DFT results

Task: estimate the DFT (PBEsol) result for Rh6CoNiAl8 [#139] (remark: doubtful).
Answer: refractive index at 589 nm 2.821

Q: What does r2SCAN meta-GGA give for MgRhF6 [#148]?
A: The shear modulus is 31.7 GPa, the Young's modulus is 72.6 GPa, the Poisson ratio is 0.14, the density is 4.10 g/cm³, the hydrostatic bulk modulus is 30.2 GPa and the universal anisotropy index is 2.8.

Q: What does r2SCAN meta-GGA give for Mg11Pd4Pt9 [#65]?
A: The field gradient's asymmetry (Pd) is 1, the quadrupole coupling size (Pd) is 67.9 MHz and the highest NQR line (Pd) is 18.0 MHz.

Task: estimate the r²SCAN+U result for Cs3Sr2PuO6 [#12].
Answer: nearest neighbours (Pu–O) 2.18 Å, nearest neighbours (Sr–O) 2.56 Å and nearest neighbours (Cs–O) 3.00 Å

Task: estimate the r²SCAN+rVV10 shifted to the HSE06 gap result for Tl3Bi3NpSe8 [#166].
Answer: calculated onset above band gap 0.50 eV, onset of direct absorption at 10 per μm 2.09 eV, direct absorption at 589 nm 10 per μm and efficiency of an ideal solar cell 0.5 μm thick by direct absorption 19.6 %

Q: What does r²SCAN+rVV10 give for Cs3Y2Br9 [#167]?
A: The field gradient Vzz (Cs) is -1.64 ×10²¹ V/m², the field gradient's asymmetry (Cs) is 0.26, the quadrupole coupling size (Cs) is 0.136 MHz, the highest NQR line (Cs) is 0.029 MHz, the field gradient Vzz (Y) is 2.28 ×10²¹ V/m² and the field gradient's asymmetry (Y) is 0.00.

Q: What does r2SCAN meta-GGA give for Ca3Ir2Zn3 [Cmcm]?
A: The nearest neighbours (Ir–Zn) is 2.46 Å, the nearest neighbours (Ca–Zn) is 2.93 Å and the nearest neighbours (Ca–Ir) is 3.03 Å.

Q: What does r2SCAN meta-GGA give for TiAl28 [I-43m]?
A: The interband ε2 (3 eV) is 9.5 and the interband ε2 (5 eV) is 2.0.

Task: estimate the r2SCAN meta-GGA result for CrNiB [#12].
Answer: states at the Fermi level 0.43 per eV per atom

Q: What does r2SCAN meta-GGA give for Ca4HoO(BO3)3 [#8]?
A: The refractive indices for light polarised (at θ = 27° from z and φ = 180° from x) is 1.716, the refractive indices for light polarised (along b) is 1.747 and the refractive indices for light polarised (at θ = 63° from z and φ = 0° from x) is 1.754.

Task: estimate the HSE06 hybrid DFT result for Fe2NiAuN [#123].
Answer: calculated band gap 0.00 eV

Q: What does HSE06 hybrid DFT give for NpSi3 [#123]?
A: The volume is 16.8 Å³ per atom.